r²SCAN gives IrGeP (Pmn21, orthorhombic) an energy difference ΔE (non-polar reference minus polar structure) of 643 meV/atom.